Computed values

HSEsol gives cubic lithium tetraselenophosphate (Li<sub>3</sub>PSe<sub>4</sub>) (I-43m) a magnetic moment of 0.00 μB per formula unit.
DFT-PBEsol gives InMnI3 (C2/m) (remark: another spin order may be lower) a total spin moment per formula unit of 5.0 μB.
DFT-r2SCAN gives Zr15IrO32 (P1) (remark: the magnetic order is undecided) a total spin moment per formula unit of 1.00 μB.
DFT-HSE06 gives MgSnN2 (I41/amd) a magnetic moment of 0.00 μB/formula unit.
DFT-r2SCAN predicts that tetragonal Au<sub>2</sub>InTi<sub>3</sub> (P4/mmm) (remark: other calculations of this phase find no net moment) has a total spin moment per formula unit of 2.80 μB.
DFT-r2SCAN predicts that orthorhombic FeHfSi (Pnma) has a total magnetic moment per formula unit of 2.00 μB.
DFT-PBEsol gives orthorhombic Fe<sub>2</sub>Pd<sub>3</sub>Pt<sub>3</sub> (Fmmm) a magnetic moment per formula unit of 0.00 μB.
DFT-HSE06 gives Cd2I2BrCl (Cmc21) a magnetic moment per formula unit of 0.00 μB.
r2SCAN+U gives monoclinic CCrK<sub>3</sub>O<sub>7</sub>P (P2<sub>1</sub>/m) a total spin moment of 4.00 μB per formula unit.
DFT-r2SCAN gives rhombohedral AgF<sub>6</sub>Mn (R-3) (remark: another spin order may be lower) a total spin moment of 4.0 μB/formula unit.
DFT-r2SCAN gives orthorhombic Ba<sub>4</sub>CsNb<sub>3</sub>O<sub>18</sub>SrTa<sub>3</sub> (Pmm2) a net moment of 0.00 μB/formula unit.
DFT (LDA) gives cubic Ni<sub>3</sub>Pt (Fm-3m) a magnetic moment of 0.00 μB per formula unit.
r2SCAN+U gives BCu3K4O5 (P2_1/m) a magnetic moment of 0.00 μB per formula unit.
DFT-r2SCAN gives Ta2WB2 (P4/mbm) a net magnetic moment of 0.00 μB per formula unit.
revPBE gives orthorhombic CoMgO<sub>2</sub> (Pmc2<sub>1</sub>) a total spin moment of 0.00 μB per formula unit.
DFT-r2SCAN predicts that tetragonal CrNi<sub>5</sub> (P4/mmm) (remark: another spin order may be lower) has a net magnetic moment of 3.69 μB/formula unit.
r2SCAN+rVV10 gives trigonal GeSiTe<sub>3</sub> (P-31m) a net moment of 0.00 μB/formula unit.
DFT-PBE gives Ce2MoTcSi2 (P-4m2) a total spin moment of 0.35 μB/formula unit.
r2SCAN+D4 predicts that hexagonal GST-147 has a net magnetic moment of 0.00 μB per formula unit.
DFT-r2SCAN predicts that D023 hafnium trialuminide has a total magnetization per formula unit of 0.00 μB.
DFT-HSE06 gives monoclinic CrP<sub>2</sub>Se<sub>8</sub>V (C2) (remark: another spin order may be lower) a total spin moment per formula unit of 5.00 μB.
DFT-r2SCAN predicts that orthorhombic Al<sub>2</sub>O<sub>6</sub>W (Pbcn) has a net magnetic moment of 0.00 μB/formula unit.
DFT-r2SCAN gives Co21NiPt2 (Immm) (remark: another spin order may be lower) a magnetic moment of 41.09 μB per formula unit.
HSE06+D3(BJ)-ATM gives tetragonal La<sub>2</sub>O<sub>6</sub>ScTi (I4/m) (remark: another spin order may be lower) a magnetic moment of 0.98 μB/formula unit.
PBEsol+SOC predicts that tetragonal Ag<sub>2</sub>Ti (I4/mmm) has a net magnetic moment of 0.49 μB per formula unit.
r2SCAN+rVV10 predicts that triclinic InK<sub>9</sub>N<sub>60</sub>Rb<sub>10</sub> (P1) has a net moment per formula unit of 0.00 μB.
r2SCAN+rVV10 gives trigonal H<sub>3</sub>NaO<sub>4</sub>Si (P-31c) a total spin moment of 0.00 μB per formula unit.
DFT-r2SCAN gives tetragonal OScSn (P4/nmm) a magnetic moment of 0.00 μB per formula unit.
LDA (VWN) gives tetragonal GdMg<sub>2</sub>Pd (I4/mmm) a magnetic moment of 0.00 μB/formula unit.
DFT-PBEsol gives trigonal CrNiSe<sub>2</sub> (P-3m1) a net moment of 2.28 μB/formula unit.
DFT-r2SCAN gives trigonal OsTa<sub>2</sub>Tc<sub>2</sub>Zr (P-3m1) a total spin moment of 0.00 μB/formula unit.
PBE+U predicts that rhombohedral Cr<sub>3</sub>NiO<sub>7</sub> (R-3) (remark: another spin order may be lower) has a magnetic moment of 8.00 μB/formula unit.